Calculated properties

1. α-quartz GeO2, migration of the S interstitial, 2+ charge state: CCSD(T) embedded in RPA+ (remark: this method missed its lab check) migration energy barrier for 3D percolation 1.25 eV
2. zinc-blende AlAs, migration of the Zn interstitial, 2+ charge state: CCSD(T) embedded in RPA+ migration energy barrier for 3D percolation 0.69 eV
3. bixbyite Y2O3, migration of the Ar interstitial, neutral charge state: RPA+ on HSE06's orbitals (remark: this method missed its lab check) migration energy barrier for 3D percolation 1.88 eV
4. monoclinic ZrO2, migration of the K interstitial, 1+ charge state: HSE (remark: this method missed its lab check) migration energy barrier in the [0 1 0] direction 1.99 eV
5. orthorhombic NiSi, vacancy-assisted diffusion of substitutional Ti on Ni sites: r²SCAN (remark: The lowest form has the vacancy as far from the guest as the definition allows, so they may repel, and be kept together only by the definition) energy barrier for migration along [0 1 0] 2.15 eV, energy of the highest saddle point for an impurity jump 0.88 eV, 3D migration energy E_m (upper bound) 2.68 eV
6. In2O3, Cu migration by the interstitial mechanism, bixbyite, charge +2, unpaired electrons: 1: r²SCAN (remark: this method missed its lab check) migration energy barrier for 3D percolation 0.34 eV
7. diamond-cubic C, migration of the Hf interstitial, 1+ charge state, unpaired electrons: 1: RPA+ on r2SCAN's orbitals (remark: In r2SCAN a form with the displaced host atom further from the guest, or the host further rearranged, lies up to 1.2 eV below the lowest compact form; The program warned of lost_moment) migration energy barrier for 3D percolation 2.53 eV
8. rock-salt MgO, migration of the Zn interstitial, neutral charge state: CCSD(T) embedded in RPA+ (remark: this method missed its lab check) migration energy barrier for 3D percolation 0.96 eV
9. monoclinic HfO2, migration of the Co interstitial, 2+ charge state, unpaired electrons: 1: RPA+ on r2SCAN's orbitals (remark: If the spin changes on the way, to 3 unpaired electrons, the barrier in r2SCAN could be as low as 3.10 eV; If the spin changes on the way, to 3 unpaired electrons, the barrier in HSE06 could be as low as 2.89 eV; this method missed its lab check) migration energy barrier in the [1 0 1] direction 3.60 eV
10. Al2O3, C migration by the vacancy mechanism, corundum, on O's site, paired with a vacancy of O, charge 0: RPA+ on HSE06's orbitals (remark: this method missed its lab check) migration energy barrier for 3D percolation 2.99 eV
11. 3C-SiC, migration of the La interstitial, 3+ charge state: RPA+ on HSE06's orbitals (remark: this method missed its lab check) migration energy barrier for 3D percolation 3.22 eV
12. bulk 2H-MoS2, migration of the Hf interstitial, neutral charge state: r²SCAN (remark: In r2SCAN a form with the displaced host atom further from the guest, or the host further rearranged, lies up to 0.3 eV below the lowest compact form; If the spin changes on the way, to 2 unpaired electrons, the barrier in r2SCAN could be as low as 1.14 eV) migration barrier within the (0 0 1) plane 1.25 eV, 3D migration energy E_m (upper bound) 2.42 eV